Computed values

[MACE-MPA-0 (machine-learned potential)] SrGaGeH (space group P3m1, No. 156): volume of the unit cell (Z = 1) = 76.73 Å³, volume per atom = 19.18 Å³
[HSE] Hf4Sn2Bi5Sb (space group Fmm2): volume of the unit cell = 1214 Å³, number of formula units Z = 4
[r²SCAN] magnesium tantalum nitride (Mg2TaN3) (space group C2/m, No. 12): volume of the unit cell = 249.4 Å³, number of formula units Z = 4, volume per atom = 10.39 Å³
[r2SCAN+rVV10] potassium aluminum telluride (KAlTe2) (space group C2/c, No. 15): volume of the unit cell = 2250 Å³, number of formula units Z = 16
[r²SCAN] barium erbium oxide (Ba3Er4O9) (space group R32, No. 155): volume of the unit cell (hexagonal axes, Z = 3) = 794.4 Å³
[r²SCAN] Pd-Cu-Ga compound Pd3CuGa4 (space group R3, No. 146): volume of the unit cell (hexagonal axes, Z = 3) = 347.3 Å³, volume per atom = 14.47 Å³
[r²SCAN] La-Zr-Pd-Al compound LaZrPd4Al2 (space group P-6m2, No. 187): volume of the unit cell (8 atoms) = 150.7 Å³, volume per atom = 18.84 Å³
[r²SCAN] MnAgSb (space group P4/nmm): volume of the unit cell = 137.0 Å³, number of formula units Z = 2, volume per atom = 22.83 Å³
[PET-OMat-S+D3(BJ) (machine-learned potential)] magnesium cadmium telluride (MgCdTe2) (space group Pmn2_1, No. 31): volume of the unit cell = 270.9 Å³, number of atoms in the cell = 8, volume per atom = 33.86 Å³
[MACE-MPA-0 (machine-learned potential)] Ta2VCr (space group P4/mmm): volume of the unit cell = 61.48 Å³, number of formula units Z = 1
[r2SCAN+rVV10] Rb3CuO2F2 (space group Immm, No. 71): volume of the unit cell = 624.6 Å³, number of atoms in the cell = 32
[SevenNet-0 (machine-learned potential)] MoPtNi2 (space group I4/mmm) (remark: doubtful: it relaxed to a cell whose proportions differ from the given one's by over 8%): volume of the unit cell = 104.4 Å³, number of formula units Z = 2, volume per atom = 13.05 Å³